{"compound": "orthorhombic LaRu", "space_group": "Pnma", "method": "r²SCAN", "energy above the hull (EAH) [meV/atom]": 77, "cohesion energy [eV/atom]": 5.28, "N(EF) [per eV per atom]": 0.52, "band-structure Sommerfeld coefficient γ_band [mJ/(mol K²)]": 2.44, "density [g/cm³]": 7.77}
{"compound": "tetragonal LiUN₂", "space_group": "I4₁/amd", "method": "r²SCAN", "phonon entropy Sph(50 K) [J/(mol K)]": 4.8, "phonon entropy Sph(100 K) [J/(mol K)]": 19.2, "phonon entropy Sph(200 K) [J/(mol K)]": 53.6, "phonon entropy Sph(298 K) [J/(mol K)]": 82.8, "phonon entropy Sph(600 K) [J/(mol K)]": 144.8, "phonon entropy Sph(1000 K) [J/(mol K)]": 194.0}
{"compound": "tetragonal Ca₈Sb₅Te", "space_group": "I4̄", "method": "r²SCAN+rVV10", "energy above the hull (EAH) [meV/atom]": 12, "cohesion energy [eV/atom]": 3.76, "N(EF) [per eV per atom]": 0.45, "band-structure Sommerfeld coefficient γ_band [mJ/(mol K²)]": 14.8, "density [g/cm³]": 4.19, "formation energy per atom including spin-orbit coupling [eV/atom]": -1.315}
{"compound": "CaCo3Cu5", "space_group": "P3m1", "method": "PET-OMat, harmonic, at constant volume, on a structure that the potential relaxed and DFT didn't", "harmonic vibrational heat capacity at T = 298 K using a machine-learning force field (MLFF) [J/(mol K)]": 212.4}
{"compound": "monoclinic K₂CrSb₂S₆", "space_group": "C2/m", "method": "r²SCAN+rVV10", "energy above the hull (EAH) [meV/atom]": 59, "cohesion energy [eV/atom]": 3.52, "N(EF) [per eV per atom]": 0.33, "band-structure Sommerfeld coefficient γ_band [mJ/(mol K²)]": 8.7, "density [g/cm³]": 3.43, "formation energy per atom including spin-orbit coupling [eV/atom]": -0.815}
{"compound": "orthorhombic Y₂S₂Se", "space_group": "Immm", "method": "r²SCAN", "wavenumber of the lowest-lying optical phonon at the Brillouin zone centre (negative if imaginary) [1/cm]": 65.33, "directionally averaged linear coefficient of thermal expansion (CTE) at 300 K [×10⁻⁶ K⁻¹]": 7.217, "mode-averaged Grüneisen parameter at T = 300 K": 0.818, "isobaric heat capacity at 300 K [J/(mol K)]": 116.85, "S at 298.15 K [J/(mol K)]": 165.50}
{"compound": "Ba2AgZrTe5", "space_group": "Cmc21", "method": "r²SCAN+rVV10", "energy above the hull (EAH) [meV/atom]": 67, "cohesion energy [eV/atom]": 4.16, "N(EF) [per eV per atom]": 0.42, "band-structure Sommerfeld coefficient γ_band [mJ/(mol K²)]": 8.91, "density [g/cm³]": 6.14, "formation energy per atom including spin-orbit coupling [eV/atom]": -1.258}
{"compound": "cubic ZrNi₄Ag", "space_group": "F4̄3m", "system": "(001)-plane biaxial strain: +1.2%", "method": "PBEsol+DMFT", "Sommerfeld constant [mJ/(mol K²)]": 14.364}
{"compound": "rhombohedral Zn₃Ga₄Al", "space_group": "R3̄m", "method": "r²SCAN", "energy above the hull (EAH) [meV/atom]": 180, "cohesion energy [eV/atom]": 2.24, "N(EF) [per eV per atom]": 0.33, "band-structure Sommerfeld coefficient γ_band [mJ/(mol K²)]": 6.24, "density [g/cm³]": 5.99}
{"compound": "CaPdPtGa2", "space_group": "I-4m2", "method": "r²SCAN", "energy above the hull (EAH) [meV/atom]": 57, "cohesion energy [eV/atom]": 4.34, "N(EF) [per eV per atom]": 0.47, "band-structure Sommerfeld coefficient γ_band [mJ/(mol K²)]": 5.55, "density [g/cm³]": 8.59, "formation energy per atom including spin-orbit coupling [eV/atom]": -0.818}
{"compound": "tetragonal SrCu₂O₄", "space_group": "I4₁/a", "method": "r²SCAN", "phonon entropy Sph(50 K) [J/(mol K)]": 7.7, "phonon entropy Sph(100 K) [J/(mol K)]": 32.2, "phonon entropy Sph(200 K) [J/(mol K)]": 87.5, "phonon entropy Sph(298 K) [J/(mol K)]": 135.8, "phonon entropy Sph(600 K) [J/(mol K)]": 240.1, "phonon entropy Sph(1000 K) [J/(mol K)]": 325.5}
{"compound": "hexagonal HfMn₆GaSn₅", "space_group": "P6̄m2", "method": "r²SCAN", "energy above the hull (EAH) [meV/atom]": 24, "cohesion energy [eV/atom]": 3.57, "N(EF) [per eV per atom]": 0.59, "band-structure Sommerfeld coefficient γ_band [mJ/(mol K²)]": 17.9, "density [g/cm³]": 8.32, "formation energy per atom including spin-orbit coupling [eV/atom]": -0.119}